Simulation summary

[DD-RSH-CAM with spin-orbit coupling] ordered Cs0.5Rb0.5Br2.5Cl0.5 (space group Pmn21): theoretical E_g = 4.73 eV
[r2SCAN] La4PtZn (space group Pmn21): theoretical E_g = 0.00 eV
[HSE06@PBE] ordered Se1.5S5.5As (space group P-1): theoretical E_g = 1.51 eV
[PBE] antifluorite Na2O: theoretical E_g = 1.88 eV